First-principles data

crystal; space group; method; result
Ba3Sr; P4/mmm; r2SCAN meta-GGA; "magnetic polarization J 0.007 T; P(E_F) 19 %"
FrAmCl3; I4/mcm; r2SCAN+rVV10; magnetic polarization J 0.47 T
ordered FeSb₀.₅As₁.₅; No. 6; r2SCAN meta-GGA; "magnetic polarization J 0.11 T; P(E_F) 6 %"
MnPd₂Te₆; No. 12; r2SCAN+rVV10; "magnetic polarization J 0.17 T; P(E_F) 44 %"
La₂CoCrO₆; No. 148; r2SCAN+U; magnetic polarization J 0.31 T
NiRu2Rh2; C2/c; r2SCAN meta-GGA; "magnetic polarization J 0.18 T; P(E_F) -7 %"
LiCaRuF₆; No. 163; r2SCAN meta-GGA; magnetic polarization J 0.10 T
VPd5As; P4/mmm; r2SCAN meta-GGA; "magnetic polarization J 0.23 T; P(E_F) 58 %"
TiMnRh2; Fm-3m; r2SCAN meta-GGA; "magnetic polarization J 1.00 T; P(E_F) 25 %"
ZrNiPt6; C2/m; r2SCAN meta-GGA; "magnetic polarization J 0.10 T; P(E_F) 3 %"
Sc₆FeSb₂; No. 189; r2SCAN meta-GGA; "magnetic polarization J 0.045 T; P(E_F) 56 %"
Rb₃MnF₇; No. 127; r2SCAN+U; magnetic polarization J 0.19 T
AgInCr4Te8; F-43m; r2SCAN+rVV10; "magnetic polarization J 0.36 T; P(E_F) 33 %"
Nb₂Ni₂Sn; No. 136; r2SCAN meta-GGA; "magnetic polarization J 0.058 T; P(E_F) -27 %"
U₂Pu₃NbN₆; No. 12; r2SCAN meta-GGA; "magnetic polarization J 0.89 T; P(E_F) -74 %"
Tl3CeSb2S6; C2/m; r2SCAN+rVV10; magnetic polarization J 0.037 T
Na₆TiCl₈; No. 166; r2SCAN+U; magnetic polarization J 0.067 T
C14 NbCo₂; -; r2SCAN meta-GGA; "magnetic polarization J 1.13 T; P(E_F) -45 %"
Ni₂₁Pt₂B₆; No. 225; r2SCAN meta-GGA; "magnetic polarization J 0.13 T; P(E_F) -38 %"
YbNiC₂; No. 38; r2SCAN meta-GGA; "magnetic polarization J 0.086 T; P(E_F) -83 %"
Mn₅SnO₁₂; No. 12; r2SCAN+U+rVV10; magnetic polarization J 0.90 T
Li₃Y₂PuS₆; No. 12; r2SCAN meta-GGA; magnetic polarization J 0.23 T
double perovskite La₂CoFeO₆; No. 148; r2SCAN+U; magnetic polarization J 0.50 T
Na6Mn3Br14; P3; r2SCAN+U+rVV10; magnetic polarization J 0.22 T